Simulation summary

Calculations on K<sub>2</sub>CdI<sub>2</sub>F<sub>2</sub> in No. 139 with r²SCAN+rVV10 shifted to the HSE06 gap yield a direct absorption onset at α = 1 μm⁻¹ of 3.87 eV, a calculated onset energy in excess of the band gap E<sub>g</sub> of 0.13 eV, a direct absorption onset at α = 10 μm⁻¹ of 4.79 eV, a direct absorption coefficient at 589 nm of 0.00 per μm and an ideal solar cell efficiency for a 0.5 μm thick absorber with direct absorption only of 0.2 %.
Calculations on C<sub>24</sub>H<sub>42</sub>As<sub>2</sub>Br<sub>2</sub>Pd in No. 2 with r²SCAN+rVV10 shifted to the HSE06 gap yield a direct absorption onset at α = 1 μm⁻¹ of 3.52 eV, a calculated onset energy in excess of the band gap E<sub>g</sub> of 0.27 eV, a direct absorption onset at α = 10 μm⁻¹ of 3.61 eV, a direct absorption coefficient at 589 nm of 0.00 per μm and an ideal solar cell efficiency for a 0.5 μm thick absorber with direct absorption only of 1.5 %.
With r²SCAN shifted to the HSE06 gap, we obtain for K<sub>2</sub>Li<sub>2</sub>TiS<sub>4</sub> in No. 132 a direct absorption onset at α = 1 μm⁻¹ of 3.60 eV, a calculated onset energy in excess of the band gap E<sub>g</sub> of 0.35 eV, a direct absorption onset at α = 10 μm⁻¹ of 3.84 eV, a direct absorption coefficient at 589 nm of 0.00 per μm and an ideal solar cell efficiency for a 0.5 μm thick absorber with direct absorption only of 0.9 %.
With r²SCAN+rVV10 shifted to the HSE06 gap, we obtain for Sr<sub>2</sub>HfCl<sub>8</sub> in No. 12 a direct absorption onset at α = 1 μm⁻¹ of 5.30 eV, a calculated onset energy in excess of the band gap E<sub>g</sub> of 0.19 eV, a direct absorption onset at α = 10 μm⁻¹ of 5.44 eV, a direct absorption coefficient at 589 nm of 0.00 per μm and an ideal solar cell efficiency for a 0.5 μm thick absorber with direct absorption only of 0.0 %.
With r²SCAN shifted to the HSE06 gap, we obtain for HoOCl in No. 129 (remark: 4f levels left out) a direct absorption onset at α = 1 μm⁻¹ of 7.15 eV, a calculated onset energy in excess of the band gap E<sub>g</sub> of 0.57 eV, a direct absorption onset at α = 10 μm⁻¹ of 7.36 eV, a direct absorption coefficient at 589 nm of 0.00 per μm and an ideal solar cell efficiency for a 0.5 μm thick absorber with direct absorption only of 0.0 %.
With r²SCAN shifted to the HSE06 gap, we obtain for BaPb2IF5 in P4/nmm a direct absorption onset at α = 1 μm⁻¹ of 4.20 eV, a calculated onset energy in excess of the band gap E<sub>g</sub> of 0.33 eV, a direct absorption onset at α = 10 μm⁻¹ of 4.52 eV, a direct absorption coefficient at 589 nm of 0.00 per μm and an ideal solar cell efficiency for a 0.5 μm thick absorber with direct absorption only of 0.0 %.
Calculations on Ba<sub>2</sub>Ca(PO<sub>4</sub>)<sub>2</sub> in No. 12 with r²SCAN shifted to the HSE06 gap yield a direct absorption onset at α = 1 μm⁻¹ of 6.14 eV, a calculated onset energy in excess of the band gap E<sub>g</sub> of 0.59 eV, a direct absorption onset at α = 10 μm⁻¹ of 7.88 eV, a direct absorption coefficient at 589 nm of 0.00 per μm and an ideal solar cell efficiency for a 0.5 μm thick absorber with direct absorption only of 0.0 %.
With r²SCAN shifted to the HSE06 gap, we obtain for Cs<sub>4</sub>SrF<sub>6</sub> in No. 167 a direct absorption onset at α = 1 μm⁻¹ of 7.76 eV, a calculated onset energy in excess of the band gap E<sub>g</sub> of 0.20 eV, a direct absorption onset at α = 10 μm⁻¹ of 9.03 eV, a direct absorption coefficient at 589 nm of 0.00 per μm and an ideal solar cell efficiency for a 0.5 μm thick absorber with direct absorption only of 0.0 %.
Calculations on SrAgF<sub>4</sub> in No. 140 with r²SCAN shifted to the HSE06 gap yield a direct absorption onset at α = 1 μm⁻¹ of 3.21 eV, a calculated onset energy in excess of the band gap E<sub>g</sub> of 0.05 eV, a direct absorption onset at α = 10 μm⁻¹ of 3.21 eV, a direct absorption coefficient at 589 nm of 0.00 per μm and an ideal solar cell efficiency for a 0.5 μm thick absorber with direct absorption only of 0.7 %.
With r²SCAN+rVV10 shifted to the HSE06 gap, we obtain for LuPS4 in P-1 a direct absorption onset at α = 1 μm⁻¹ of 3.43 eV, a calculated onset energy in excess of the band gap E<sub>g</sub> of 0.38 eV, a direct absorption onset at α = 10 μm⁻¹ of 4.22 eV, a direct absorption coefficient at 589 nm of 0.00 per μm and an ideal solar cell efficiency for a 0.5 μm thick absorber with direct absorption only of 1.9 %.
Calculations on Bi<sub>2</sub>InTaO<sub>7</sub> in No. 74 with r²SCAN shifted to the HSE06 gap with spin–orbit coupling yield a direct absorption onset at α = 1 μm⁻¹ of 3.16 eV, a calculated onset energy in excess of the band gap E<sub>g</sub> of 0.31 eV, a direct absorption onset at α = 10 μm⁻¹ of 3.53 eV, a direct absorption coefficient at 589 nm of 0.00 per μm and an ideal solar cell efficiency for a 0.5 μm thick absorber with direct absorption only of 3.1 %.
With r²SCAN+rVV10 shifted to the HSE06 gap, we obtain for C12H13NO3S in P21 a direct absorption onset at α = 1 μm⁻¹ of 4.88 eV, a calculated onset energy in excess of the band gap E<sub>g</sub> of 0.00 eV, a direct absorption onset at α = 10 μm⁻¹ of 4.90 eV, a direct absorption coefficient at 589 nm of 0.00 per μm and an ideal solar cell efficiency for a 0.5 μm thick absorber with direct absorption only of 0.0 %.